DFT results

| crystal | symmetry | system | method | remark | formation energy with Fermi level in mid gap [eV] |
|---|---|---|---|---|---|
| BaHfN2 | P4/nmm, #129 | H at an interstitial site, under the most favorable growth conditions for the defect | r²SCAN with HSE06 band edges | - | 0.31 |
| Ag4Rb2S3 | C2/m, #12 | Ag-site vanadium, Wyckoff position 4i (0.48, 0, 0.87), at the chemical potential limit that most favours the defect | r²SCAN with HSE06 band edges | further charges may be stable | 2.06 |
| AlInSb2 | I-42d, #122 | In-site Ce, under the most favorable growth conditions for the defect | r²SCAN+rVV10 with HSE06 band edges | - | 2.24 |
| As2O5 | P2_12_12_1, #19 | Li at an interstitial site, chemical potentials set by the host's decomposition products | r²SCAN with HSE06 band edges | further charges may be stable | -0.36 |
| Li2O2 | C2/m | O vacancy, in equilibrium with the phases into which the crystal would decompose | r²SCAN with HSE06 band edges | - | 0.71 |
| YWN3 | C2/c | N on W's site, in the growth that favours it most | r²SCAN with HSE06 band edges | - | 6.56 |
| Se2TeY2 | Immm, #71 | native Te interstitial, under the most favorable growth conditions for the defect | r²SCAN+rVV10 with HSE06 band edges | further charges may be stable | 0.20 |
| La2O6RhY | P2_1/c, #14 | Y vacancy defect, under the most favorable growth conditions for the defect | r²SCAN with HSE06 band edges | further charges may be stable | -1.54 |
| Al2O3 | Pbcn | O vacancy, site 4c at 0 0.95 0.25, in the growth that favours it most | r²SCAN with HSE06 band edges | further charges may be stable | 0.81 |
| AsBaFMg | P4/nmm, #129 | Mg-site Li, under the most favorable growth conditions for the defect | r²SCAN with HSE06 band edges | - | 0.02 |
| AgCaLaTe3 | P2_1/m, #11 | Te vacancy defect, site 2e, (x, y, z) = (0.75, 0.25, 1.0), μ limit with the lowest defect E_form | r²SCAN+rVV10 with HSE06 band edges | further charges may be stable | 2.37 |
| double perovskite La2O6PtZn | - | La-site Mg, under the most favorable growth conditions for the defect | r²SCAN with HSE06 band edges | further charges may be stable | 1.46 |
| ferroelectric LiO3Ta | R3c, #161 | native Ta interstitial, under the most favorable growth conditions for the defect | r²SCAN with HSE06 band edges | further charges may be stable | -4.92 |
| Sr2P2S6 | P21/c | P vacancy, in the growth that favours it most | r²SCAN with HSE06 band edges | further charges may be stable | 1.72 |
| Ga4O7Sn | Pmn2_1, #31 | H at an interstitial site, under the most favorable growth conditions for the defect | r²SCAN with HSE06 band edges | - | 0.45 |
| Ga7InN8 | Cm, #8 | Ga-site Si, 4b (0.25, 0.25, 0.5), μ_i set by the competing phases the host would decompose into | r²SCAN with HSE06 band edges | further charges may be stable | -0.43 |
| F6MgSrZn | P-31c, #163 | Sr vacancy defect, under the most favorable growth conditions for the defect | r²SCAN with HSE06 band edges | further charges may be stable | 0.01 |
| Ti3Sn7O20 | Cmmm | Sn on Ti's site, site 2a at 0 0 0, in the growth that favours it most | r²SCAN with HSE06 band edges | Its formation energy is below zero at every Fermi level, so either the crystal takes up this defect in bulk, or a competing phase that would limit it isn't listed | -0.25 |
| CaGeO3 | I41/a | Ho on Ca's site, site 8c at 0 0 0, in the growth that favours it most | r²SCAN with HSE06 band edges | further charges may be stable | -1.07 |
| cubic N4Zr3 | - | Zr-site Cr, chemical potentials set by the host's decomposition products | r²SCAN with HSE06 band edges | - | 1.78 |
| O12Y4Zr3 | P-1, #2 | O-site N, Wyckoff position 2i (0.17, 0.43, 0.57), at the chemical potential limit that most favours the defect | r²SCAN with HSE06 band edges | - | 1.41 |
| Ca3AsCl3 | Pm-3m | Se on As's site, in the growth that favours it most | r²SCAN+rVV10 with HSE06 band edges | further charges may be stable | -0.42 |
| Cu2HgS2SiTe2 | C2, #5 | S-site N, under the most favorable growth conditions for the defect | r²SCAN with HSE06 band edges | - | 2.74 |
| N3Sr2Ta | C2/c, #15 | Ta vacancy defect, under the most favorable growth conditions for the defect | r²SCAN with HSE06 band edges | - | 3.87 |